Calculated properties

According to r²SCAN+rVV10, bismuthinite (Bi$_{2}$S$_{3}$) ((100) in-plane biaxial strain of -1.5%) has a hole conductivity effective mass (directional harmonic mean) of 2.491 m₀. At the DFT-PBEsol level, B5As2Sb3 (Imm2) shows a hole conductivity effective mass (directional harmonic mean) of 0.232 m₀, a G$_{H}$ of 99.31 GPa, an aggregate Young's modulus Y (VRH) of 232.0 GPa, a ν$_{VRH}$ of 0.168 and an empirical Vickers hardness estimate of 15.00 GPa. At the r²SCAN+D4 level, TlLi$_{2}$PO$_{4}$ (I$\bar{4}$2m) (remark: doubtful) shows a hole conductivity effective mass (directional harmonic mean) of 0.911 m₀. According to DFT-r2SCAN, CuZnHgBSe4 (I-4) has a hole conductivity effective mass (directional harmonic mean) of 0.316 m₀. According to LMBJ, AlYO$_{3}$ (Pnma) ((100) in-plane biaxial strain of +1%) (remark: doubtful) has a hole conductivity effective mass (directional harmonic mean) of 1.281 m₀. At the r²SCAN+rVV10 level, ScAgS2 (P-421m) shows a hole conductivity effective mass (directional harmonic mean) of 0.575 m₀. According to rVV10, KrCl2 (P42/mnm) (remark: doubtful) has a hole conductivity effective mass (directional harmonic mean) of 7.048 m₀. At the OFR2 level, AuBC$_{4}$N$_{4}$ (P$\bar{4}$3m) (remark: doubtful) shows a hole conductivity effective mass (directional harmonic mean) of 2.723 m₀. According to DFT-r2SCAN, tetragonal Pb$_{3}$O$_{4}$ has a hole conductivity effective mass (directional harmonic mean) of 1.154 m₀. At the mBJ level, AlLiI$_{4}$ (I$\bar{4}$) (remark: doubtful) shows a hole conductivity effective mass (directional harmonic mean) of 1.786 m₀. At the DFT-r2SCAN level, Li$_{4}$Si$_{2}$S$_{5}$O (Cm) shows a hole conductivity effective mass (directional harmonic mean) of 0.844 m₀. At the DFT-r2SCAN level, Ti$_{3}$Sr$_{4}$O$_{10}$ (I4/mmm) (9 GPa) shows a hole conductivity effective mass (directional harmonic mean) of 1.439 m₀. According to DFT-HSE06, Sn$_{2}$CaRb$_{2}$Se$_{4}$ (C2/m) (remark: doubtful) has a hole conductivity effective mass (directional harmonic mean) of 0.546 m₀. At the LMBJ level, Cd4HgS4Se (R3m) shows a hole conductivity effective mass (directional harmonic mean) of 0.454 m₀. According to WC, PbNa$_{2}$S$_{2}$ (P$\bar{3}$m1) has a hole conductivity effective mass (directional harmonic mean) of 0.948 m₀. According to r²SCAN+D3(BJ), CO2-III (Cmce) has a hole conductivity effective mass (directional harmonic mean) of 2.705 m₀. At the DFT-PBEsol level, LuBa$_{2}$O$_{3}$F (P4/nmm) shows a hole conductivity effective mass (directional harmonic mean) of 1.369 m₀, a G$_{H}$ of 39.20 GPa, an aggregate Young's modulus Y (VRH) of 102.5 GPa, a single-crystal elastic constant C11 of 147.5 GPa and a single-crystal elastic constant C12 of 57.12 GPa. At the DFT-HSE06 level, AlNaSe$_{2}$S (Cm) (remark: doubtful) shows a hole conductivity effective mass (directional harmonic mean) of 0.218 m₀. At the rev-vdW-DF2 level, MnN$_{2}$O$_{2}$ (P$\bar{3}$m1) (remark: doubtful) shows a hole conductivity effective mass (directional harmonic mean) of 6.126 m₀. At the N12 level, Sc$_{2}$ZnGeN$_{4}$ (I$\bar{4}$2m) shows a hole conductivity effective mass (directional harmonic mean) of 2.792 m₀, a G$_{H}$ of 54.22 GPa, an aggregate Young's modulus Y (VRH) of 145.8 GPa, a single-crystal elastic constant C11 of 196.2 GPa and a single-crystal elastic constant C12 of 138.9 GPa. At the SCAN+rVV10 level, C$_{3}$IN (P2$_{1}$/m) (lattice parameters set to C$_{3}$BrN values) (remark: doubtful) shows a hole conductivity effective mass (directional harmonic mean) of 1.693 m₀. At the vdW-DF3-opt1 level, C$_{5}$Cl$_{2}$BrI$_{2}$N (P2$_{1}$/c) shows a hole conductivity effective mass (directional harmonic mean) of 1.712 m₀. According to r²SCAN+D3(BJ), Zr$_{2}$HfS$_{3}$Se$_{3}$ (R3) (uniaxial strain ε = -1.5% along [11$\bar{2}$0]) has a hole conductivity effective mass (directional harmonic mean) of 0.321 m₀, an energy difference ΔE with respect to the unstrained lattice of 2.206 meV atom⁻¹ and a uniaxial stress σ (positive in tension) of -1.906 GPa. At the DFT-PBEsol level, AlInGa2As4 (Pc) (2 + 2 superlattice) (remark: doubtful: the gap is so narrow that the bands may be inverted) shows a hole conductivity effective mass (directional harmonic mean) of 0.068 m₀.